{"formula": "CuGeSiP₃ (100) surface", "sg": "#8", "xc": "r2SCAN meta-GGA", "surface energy per unit area [J m-2]": 1.0}
{"formula": "RhSnSbO₆ (111̄) surface", "sg": "#7", "xc": "r2SCAN meta-GGA", "remark": "may be polar", "surface energy per unit area [J m-2]": 1.5}
{"formula": "Be₂SnGeP₄ (001) surface", "sg": "#82", "xc": "r2SCAN meta-GGA", "remark": "may be polar", "surface energy per unit area [J m-2]": 1.1}